Computed values

| compound | space group | case | theory | remark | result |
|---|---|---|---|---|---|
| filled Re3B-type V3PN | - | - | DFT (r2SCAN) | - | pressure coefficient dω/dp of the highest optical phonon 3.4 cm-1/GPa; −∂ln ν/∂ln V for the topmost phonon mode 1.23; min. Grüneisen γ (modes ≥ 50 cm-1) 0.98; bulk modulus B 244 GPa |
| Rb2K4O | #187 | - | r²SCAN, from the optical spectrum | - | intraband plasma energy ħω_p 2.02 eV |
| monoclinic scandium oxyfluoride | - | holes | r²SCAN + SOC | - | (S²σ/τ)_max at T = 300 K 44 ×10¹⁰ W/(m K² s); (S²σ/τ)_max at T = 600 K 78 ×10¹⁰ W/(m K² s); (S²σ/τ)_max at T = 900 K 88 ×10¹⁰ W/(m K² s) |
| K3Tl3PtO8 | R-3m | - | hybrid DFT (HSE06) | - | computed energy band gap 2.2 eV |
| Ag2CdSnS4 | #6 | - | r²SCAN + SOC | The undoped crystal's own electrons and holes change the coefficient by 10 μV/K or more up to 10²⁰ per cm³ at 300 K, up to 10²⁰ at 600 K and up to 10²⁰ at 900 K, and the second set's often at heavier doping and lower temperature too. Those values, of which some even have their sign reversed, hang on the gap, and on giving electrons and holes the same relaxation time. r2SCAN can close a real gap. HSE06 gives these bands a gap of 0.41 eV | Seebeck coefficient α at 300 K without doping -25 uV/K; Seebeck coefficient α at 600 K without doping -38 uV/K; Seebeck coefficient α at 900 K without doping -50 uV/K |
| CuSn2 | #140 | - | DFT (PBEsol) | - | mean density of states in a window of roughly ±0.2 eV centred on EF 0.403 states/eV per atom |
| Fe3Si4 | #12 | - | DFT (r2SCAN) | - | largest spin magnetic moment in an atom-centered sphere 2.01 μ_B |
| Ba3Ga2N4 | Pnna | - | DFT (r2SCAN) | - | centroid of the Ba-projected phonon DOS 95 1/cm; centroid of the Ga-projected phonon DOS 217 1/cm; centroid of the N-projected phonon DOS 399 1/cm |
| AuC4N3 | #46 | - | HSE06+BSE | - | Eb (lowest direct exciton) 1.464 eV; lowest dipole-allowed exciton energy 3.333 eV |
| parkerite-type Rh3Bi2S2 | - | - | DFT (r2SCAN) | - | ⟨ε2^inter⟩ (800–2500 nm) 28 |
| PbSiGe16C2 | #6 | - | DFT (PBEsol) | - | mean atomic volume 21 Å3/atom |
| Sr2InNbO6 | #14 | - | RPBE | - | heat of formation -2.4 eV atom⁻¹ |
| ScCuGe | #189 | electrons | HSE06 + SOC | - | Seebeck coefficient at 600 K and a carrier concentration of 1e+18 cm⁻³ -20 uV/K; Seebeck coefficient at 600 K and a carrier concentration of 1e+19 cm⁻³ -21 uV/K; Seebeck coefficient at 600 K and a carrier concentration of 1e+20 cm⁻³ -21 uV/K; Seebeck coefficient at 600 K and a carrier concentration of 1e+21 cm⁻³ -12 uV/K |
| La3Cu2Au4 | #12 | - | DFT (r2SCAN) | - | La 5d contribution to N(EF) in states per eV per La atom 1.07; La 4f contribution to N(EF) in states per eV per La atom 0.14; Cu 3d contribution to N(EF) in states per eV per Cu atom 0.072; Au 5d contribution to N(EF) in states per eV per Au atom 0.058 |
| CuTaO3F | #2 | T/K = 600 | DFT (r2SCAN) | - | lattice component of thermal conductivity (κl) 4.1 W/(m K); κL (isotopically pure) 4.1 W/(m K); phonon thermal conductivity κph in grains of size 100 nm 3.2 W/(m K); lattice heat diffusivity 1.3 mm²/s; constant-volume volumetric heat capacity ρc_v 3.07 MJ/(m³ K); anharmonic linewidth/frequency (heat-capacity-weighted, %) 3.9 |
| Bi4Cu4S9 | #62 | - | r²SCAN shifted to the HSE06 gap + SOC | - | computed excess of the optical onset over the energy gap 0.12 eV; E_onset (direct absorption, α = 10/μm) 1.59 eV; optical absorption coefficient for vertical transitions at a wavelength of 589 nm 29 per μm; η_max of an ideal 0.5 μm thick solar cell (direct transitions only) 29.7 % |
| SrWO4(112)/triclinic HfZrO4(001) [baddeleyite (001)] stack | - | - | r²SCAN+rVV10 with HSE06 band edges | - | VBM of SrWO4 relative to HfZrO4 -0.375 eV; CBM of SrWO4 relative to HfZrO4 0.206 eV |
| C7H10ClN3O3S | #2 | - | r²SCAN+rVV10 | - | 2p orbital population per C atom (occupied states) 2.7; DOS-weighted average of E − E_VBM over occupied C 2p states -4.78 eV; 1s orbital population per H atom (occupied states) 0.6; DOS-weighted average of E − E_VBM over occupied H 1s states -6.81 eV; 2p orbital population per O atom (occupied states) 4.9; DOS-weighted average of E − E_VBM over occupied O 2p states -3.28 eV |
| amorphous WO3 | - | interstitial Ti | hybrid DFT (HSE06) | this method missed its lab check; a learned potential made the glass | spread (1σ) across sites of the vertical defect level above Ev for charge +3 to +4 0.41 eV |
| VO2 | P4/ncc | (110) surface, ending in 2 O over VO, from the bulk band edges | r²SCAN+U | - | surface ionization energy 5.8 eV |
| HgBeTe2 | #122 | - | HSE06+D3 | - | heat of formation -0.3 eV atom⁻¹ |
| lanthanum oxyorthosilicate (La2SiO5) | #15 | - | DFT (r2SCAN) | - | C46 6.0 GPa |
| AgZn2GaS4 | #121 | - | DFT (r2SCAN) | - | heat of formation -0.8 eV atom⁻¹ |
| K6Fe3Br14 | P1 | - | r²SCAN+U+rVV10 | - | E_hull 7 meV/atom; crystallographic density Dx 3.43 g/cc |